DFT results

We ran PBEsol+DMFT on Br5ClCrCs2 (space group I4mm, no. 107) (+2.4% (001) biaxial strain) and found that its largest lasting magnetic moment of any d shell in the paramagnetic regime is 3.124 Bohr magnetons and its maximum instantaneous local moment of a d shell is 3.361 Bohr magnetons.
We ran r2SCAN meta-GGA on CdSSeZn (space group P3m1, no. 156) (300 K) and found that its heat-carrier mean free path (median) is 130 nm, its median group speed of heat-conducting phonon modes is 1.8 km s⁻¹ and its median relaxation time of heat-carrying phonons is 69 ps.
When GeSiV2Zr2 (space group P4mm, no. 99) is calculated with DFT (PBEsol), the calculated bandgap energy is 0.00 eV.
We ran r2SCAN meta-GGA on CaLaRuY2 (space group P4/mmm, no. 123) and found that its Vzz at the Ca nucleus is -0.17 ×10²¹ V/m², its EFG asymmetry parameter η at the Ca site is 0.00, its Ca NQCC (absolute value) is 0.166 MHz, its position of the highest-frequency peak in the calcium NQR spectrum is 0.036 MHz, its Vzz at the La nucleus is 1.68 ×10²¹ V/m² and its EFG asymmetry parameter η at the La site is 0.00.
We ran r2SCAN shifted to the HSE06 gap on F7SmZr (space group P2_1/c, no. 14) and found that its index of refraction at 589 nm for light polarized 5° from the c-axis is 1.49, its b-axis refractive index at 589 nm is 1.49 and its index of refraction at 589 nm approximately perpendicular to the bc-plane is 1.50.
We ran HISS on Ga2LaY (space group P4/mmm, no. 123) (remark: without LO-TO splitting) and found that its highest-frequency Γ mode without LO–TO splitting is 159 cm-1.
We ran r2SCAN + spin-orbit coupling on holes in Ba3ZnON2 (space group P4/mmm) (remark: The undoped crystal's own electrons and holes change the coefficient by 10 μV/K or more up to 10¹⁸ per cm³ at 600 K and up to 10¹⁹ at 900 K, and the second set's often at heavier doping and lower temperature too. Those values, of which some even have their sign reversed, hang on the gap, and on giving electrons and holes the same relaxation time. r2SCAN usually makes a gap too narrow. HSE06 gives these bands a gap of 1.21 eV) and found that its S (300 K, doping 1e+18 cm⁻³) is 538 uV/K, its S (300 K, doping 1e+19 cm⁻³) is 346 uV/K, its S (300 K, doping 1e+20 cm⁻³) is 188 uV/K and its S (300 K, doping 1e+21 cm⁻³) is 98 uV/K.
When Ca3P6Sc2U (space group C2/m, no. 12) is calculated with r2SCAN shifted to the HSE06 gap + spin-orbit coupling, the long-wavelength index of refraction is 3.48, the high-frequency dielectric constant is 12.1, the refractive index at 589 nm is 4.12, the birefringence Δn at long wavelengths is 0.319, the birefringence Δn at 589 nm is 0.433 and the photon energy at which the direct absorption coefficient reaches 1 μm⁻¹ is 1.37 eV.
We ran r2SCAN+D3(BJ) on PtSe8SnZr2 (space group P3m1, no. 156) (+2% (0001) biaxial strain) (remark: without LO-TO splitting) and found that its highest-frequency Γ mode without LO–TO splitting is 255 cm-1.
When LiYF4 (space group I41/a) (at 600 K) is calculated with r2SCAN meta-GGA, the κL,a is 2.7 W/(m·K), the κL along b is 2.7 W/(m·K) and the κL along c is 3.4 W/(m·K).
We ran r2SCAN+rVV10 on amorphous 78.8HfO2·17.6SiO2·3.6Al2O3 (remark: a learned potential made the glass) and found that its specific mass is 7.81 g/cm3.
We ran r2SCAN meta-GGA on Cd3K2O4 (space group C2/c, no. 15) and found that its hull distance is 15 meV per atom, its E_coh per atom is 3.07 eV/atom and its volumetric mass density is 5.13 g/cm3.
We ran HSE06 hybrid DFT on FeNi4Pd4 (space group I4/mmm, no. 139) and found that its net spin moment is 0.90 μB per atom.
We ran DFT (PBEsol) on CaO6Sc2Zr (space group R3, no. 146) (+2.4% [11-20]/[0001] shear strain) and found that its calculated smallest direct gap is 4.425 eV.
We ran r2SCAN+rVV10 on PdPt4Sb2 (space group I4/mcm) and found that its volume is 18.6 Å3/atom.
When Cr3Pd (space group Pm-3n) is calculated with SevenNet-0 (machine-learned potential), the formation energy is 0.14 eV/atom.
When n-type conduction in CdLi2Sn (space group F-43m, no. 216) is calculated with r2SCAN + spin-orbit coupling (remark: The undoped crystal's own electrons and holes change the coefficient by 10 μV/K or more up to 10²⁰ per cm³ at 300 K, up to 10²⁰ at 600 K and up to 10²¹ at 900 K, and the second set's often at heavier doping and lower temperature too. Those values, of which some even have their sign reversed, hang on the overlap, and on giving electrons and holes the same relaxation time. r2SCAN can close a real gap. HSE06 gives these bands no gap), the S (300 K, doping 1e+18 cm⁻³) is 22 uV/K, the S (300 K, doping 1e+19 cm⁻³) is 19 uV/K, the S (300 K, doping 1e+20 cm⁻³) is -12 uV/K and the S (300 K, doping 1e+21 cm⁻³) is -63 uV/K.
When LiPd2Zr (space group P6_3/mmc, no. 194) is calculated with PET-OMAD-S (machine-learned potential) (remark: without LO-TO splitting), the highest-frequency Γ mode without LO–TO splitting is 455 cm-1.
When β-cadmium oxalate is calculated with r2SCAN meta-GGA, the avg. on-site spring constant k of Cd is 136 N/m, the avg. on-site spring constant k of C is 869 N/m and the avg. on-site spring constant k of O is 426 N/m.
When Mo3Ni2O8 (space group P6_3mc, no. 186) is calculated with r2SCAN+DMFT at 600 K, the relative spectral weight of the magnetic ions at the poorer edge of that gap is 0.00 %.
We ran r2SCAN+rVV10 on Ba2Pt3AuBi4 (space group P-4m2) and found that its calculated band-gap energy (incl. SOC) is 0.00 eV.
We ran r2SCAN+rVV10 on CuO4V (space group Imma, no. 74) (300 K) and found that its heat-carrier mean free path (median) is 14 nm, its median group speed of heat-conducting phonon modes is 3.9 km s⁻¹ and its median relaxation time of heat-carrying phonons is 3.1 ps.
We ran r2SCAN with HSE06 band edges on V_{O} in scandium tellurate (Sc2TeO6) (space group P4_2/mnm, no. 136) (Wyckoff position 4f (0.29, 0.29, 0), growth conditions most favorable for the defect) (remark: further charges may be stable) and found that its midgap formation energy is 2.28 eV.
We ran r2SCAN+rVV10 on MnCrTe3 (space group R-3) and found that its net spin moment is 1.41 μB per atom.